Formula  Space group  Case  Functional  (S²σ/τ)_max at T = 300 K [×10¹⁰ W/(m K² s)]  (S²σ/τ)_max at T = 600 K [×10¹⁰ W/(m K² s)]  (S²σ/τ)_max at T = 900 K [×10¹⁰ W/(m K² s)]
MgCd2ZnTe4  I-4  electrons  r2SCAN+SOC  1.4  5.6  14
Bi2Co2NbSc  No. 31  electrons  HSE06+SOC  15  36  54